compound	theory	remark	mean Born effective charge of aluminum [e]	mean Born effective charge of oxygen [e]	mean Born effective charge of tantalum [e]
melt-quenched amorphous (Al<sub>2</sub>O<sub>3</sub>)<sub>0.5</sub>(Ta<sub>2</sub>O<sub>5</sub>)<sub>0.5</sub>	r2SCAN+rVV10	a learned potential made the glass	3.11	-2.14	5.45